| compound | space group | case | theory | result |
|---|---|---|---|---|
| NaPr2OsO6(010) slab | P2_1/c | terminated by O over O | r2SCAN | outward relaxation of surface O atoms relative to the slab center -0.19 angstrom |
| SrMgSn(100) slab | Pnma | terminated by Sr over Mg | r2SCAN | outward relaxation of surface Sr atoms relative to the slab center -0.23 angstrom |
| α-Mg3Sb2(10-11) slab | - | terminated by Mg over Sb | r²SCAN+rVV10 | outward relaxation of surface Mg atoms relative to the slab center -0.23 angstrom |
| C26H24MnN6O2S2(001) slab | P-1 | terminated by half a plane of Mn over H, CN, N, C, C2H and HN | r²SCAN+rVV10 | outward relaxation of surface Mn atoms relative to the slab center -1.01 angstrom |
| BaAu2SiSe4(001) slab | I222 | terminated by Au over 2 Se | r²SCAN+rVV10 | outward relaxation of surface Au atoms relative to the slab center 0.02 angstrom |
| Mg4TiN4 | P-1 | (-221) surface, ending in Mg4TiN4 over Mg4TiN4 | r2SCAN | outward relaxation of surface Ti atoms relative to the slab center -0.04 angstrom |
| Hf5Ge3(0001) slab | P6_3/mcm | terminated by half a plane of Hf over Hf3Ge3 | r2SCAN | outward relaxation of surface Hf atoms relative to the slab center -0.05 angstrom |
| vacancy-ordered double perovskite Cs2PtCl6(331) slab | - | terminated by 2 Cl over CsCl | r²SCAN+rVV10 | outward relaxation of surface Cl atoms relative to the slab center -0.04 angstrom |
| LiNbO3-type ZnGeO3 | R3c | (11-20) surface, ending in O over O and O | r2SCAN | outward relaxation of surface O atoms relative to the slab center -0.08 angstrom |
| MnSb2F12(011) slab | P-1 | terminated by F over F and F | r²SCAN+U+rVV10 | outward relaxation of surface F atoms relative to the slab center 1.41 angstrom |
| BaLaMn2O6(101) slab | P4/mmm | terminated by half a plane of BaO over MnO2 | r2SCAN | outward relaxation of surface Ba atoms relative to the slab center -0.10 angstrom; outward relaxation of surface O atoms relative to the slab center -0.33 angstrom |
| CaTe2O5 | P21/c | (100) surface, ending in O over Te | r2SCAN | outward relaxation of surface O atoms relative to the slab center -0.16 angstrom |